Simulation summary

bixbyite In2O3 (Ia-3), Al on In's site next to Mo on In's site; HSE06; ε(3+/2+) − Ev 1.68 eV; Ec − ε(3+/2+) 0.93 eV; ε(2+/1+) − Ev 2.43 eV; Ec − ε(2+/1+) 0.18 eV
Cu₂MgSiS₄ (I4̄2m), Vac_Cu center, in the growth that favours it most; r²SCAN with HSE06 band edges; E_form at the VBM (q = 0) 1.38 eV; E_form at the VBM (q = -1) 1.60 eV
Sc₄AsS₃ (I4/mmm); r²SCAN; cell volume per atom 18 Å³ per atom
TaMo₄S₁₀ (Cm), Vac_S⁰ center (site 5 of 10), 30-atom cell, from the pure elements; HSE06+D3(BJ) (remark: doubtful: it includes the strain energy of another functional's geometry); formation enthalpy 3.8 eV
ScMgGaAl (Pmmm); r²SCAN; g(EF) 0.28 per eV per atom
NiFe(PO₄)₂ (R3); r²SCAN+U; me* 8.20 m0
monolayer tin monoxide contacted by purple plague (111); r²SCAN+rVV10 with HSE06 band edges (remark: the sheet didn't stay whole; this method failed a lab check: a barrier's change between two contacts, against spectra); electron injection barrier 1.614 eV; hole injection barrier 2.375 eV
Ba₈PdAu₄ (R3̄m); r²SCAN; principal EFG component Vzz at the Pd site -0.89 ×10²¹ V/m²; palladium electric field gradient (EFG) asymmetry parameter 0.00; Pd quadrupolar coupling magnitude 14.3 MHz; highest nuclear quadrupole resonance frequency of palladium 4.28 MHz
RbK₂Tl₃I₆ (C2/m); r²SCAN+rVV10; ΔHf -1.2 eV per atom
SrBeAsH (P3m1); r²SCAN; G 51.5 GPa; Young's modulus E 121 GPa; Poisson's ratio ν 0.18; ρ 4.38 g cm⁻³; bulk modulus 61.7 GPa; universal anisotropy 0.55
FeCo3 (P4/mmm); r²SCAN; logarithmic derivative of the magnetic moment with respect to volume 0.38; bulk modulus 205 GPa
Ti3Pt (Pm-3n); r²SCAN; principal EFG component Vzz at the Ti site 4.74 ×10²¹ V/m²; titanium electric field gradient (EFG) asymmetry parameter 0.00; Ti quadrupolar coupling magnitude 28.3 MHz; highest nuclear quadrupole resonance frequency of titanium 6.07 MHz
ZrV4W (F-43m); LDA; cell volume per atom 14 Å³ per atom
K3Na3Ni4O8 (P1); r²SCAN (remark: the magnetic order is undecided); maximum local magnetic moment 0.37 Bohr magnetons; μ_0M_s 0.09 T; energy advantage of parallel spin alignment over the best alternative arrangement 0.0 meV per magnetic atom
thoreaulite (SnTa₂O₆), Ti_Ta center, in the growth that favours it most; r²SCAN with HSE06 band edges (remark: further charges may be stable); E_form at the VBM (q = -1) 1.76 eV; E_form at the VBM (q = -2) 4.24 eV
NiAgAu (P4/nmm); r²SCAN; principal EFG component Vzz at the Ni site -2.99 ×10²¹ V/m²; nickel electric field gradient (EFG) asymmetry parameter 0.00; Ni quadrupolar coupling magnitude 11.7 MHz; highest nuclear quadrupole resonance frequency of nickel 5.85 MHz; principal EFG component Vzz at the Ag site -0.61 ×10²¹ V/m²; silver electric field gradient (EFG) asymmetry parameter 0.00